{"compound": "BrNTh", "space_group": "P4/nmm", "system": "electrons in the conduction band", "method": "r²SCAN+SOC", "thermopower at 600 K for a doping level of 1e+18 cm⁻³ [μV K⁻¹]": -543, "thermopower at 600 K for a doping level of 1e+19 cm⁻³ [μV K⁻¹]": -346, "thermopower at 600 K for a doping level of 1e+20 cm⁻³ [μV K⁻¹]": -163, "thermopower at 600 K for a doping level of 1e+21 cm⁻³ [μV K⁻¹]": -41}
{"compound": "Al2CaS2Se2", "space_group": "Cccm", "method": "r2SCAN", "energy above the hull (EAH) [meV/atom]": 15, "cohesive energy per atom [eV atom⁻¹]": 4.40, "density ρ [g/cm^3]": 3.16}